Computed values

orthorhombic LiHgI (Cmcm) | r²SCAN+rVV10 | absolute value of eQV_zz/h at the iodine nucleus 126 MHz | highest zero-field quadrupole resonance frequency of the I nuclei 34.2 MHz
C16H15BrN2S2 (P-1) | r²SCAN+rVV10 | me* 2.70 m₀
monoclinic CuMgInTe3 (010) (Cm), terminated by CuMgInTe3 over CuMgInTe3 | r²SCAN+rVV10 | surface energy γ 0.45 J m-2
hexagonal Ba5Ru2O10 (P63/mmc) | r2SCAN | formation energy relative to the convex hull 9 meV/atom | cohesive energy of the solid 5.36 eV/atom | volumetric mass density 6.31 g/cm3
tetragonal Na2ZnSnS4 (I-42m) | HSE06 | largest normal-mode wavenumber at the simulation cell's Brillouin-zone center 349.1 cm^-1
YPaPu2N4 (P2/m) | r2SCAN | DOS at the Fermi level (SOC included) 0.26 per eV per atom
trigonal La3As2Bi (P-3m1) | r2SCAN | minimum optical phonon frequency ω_min at the Γ point (imaginary modes negative) 67.98 cm^-1
orthorhombic La2Ru2Ga (Cmce) | r2SCAN | ΔEf -0.46 eV/atom
monoclinic K3GdF6 (P21/c) | RPBE | magnetic moment 0.70 μB/atom
tetragonal Cs2CaGeI6 (P4/mmm) | r²SCAN+rVV10 | ΔEf -1.36 eV/atom
orthorhombic indium oxide fluoride (Fddd) | r2SCAN | electron effective mass for density of states calculations 0.27 m₀ | NC (300 K) 3.4e+18 cm⁻³ | ΔE to next CB 4.56 eV | mh* 1.0 m₀ | hole DOS mass mdh 1.2 m₀ | valence band effective density of states Nv at 300 K 3.5e+19 cm⁻³
trigonal ScSiS3 (P-31m) | LDA | cell volume per atom 20.0 Å3/atom
ZrZnPb2 (P4/mmm), at 1.5 GPa | MS2 (remark: doubtful) | mean Fermi velocity ⟨vF⟩ 6.118 10⁵ m/s
monoclinic Fr2BeSe2 (C2/m) | r²SCAN+rVV10 | formation energy relative to the convex hull 0.0 meV/atom | volumetric mass density 5.17 g/cm3 | formation energy with SOC -1.158 eV/atom
cubic MnIr3 (Pm-3m) | r²SCAN+DMFT at 600 K with a fixed double counting | smaller of the magnetic-ion shares of the valence and conduction band edge states in DMFT, taken as 0 when no gap exists or a wide band sets it 0.00 %
tetragonal BaPd2Zn2 (I4/mmm) | r2SCAN | absorptive part of the interband relative permittivity at 3 eV 7.8 | absorptive part of the interband relative permittivity at 5 eV 4.7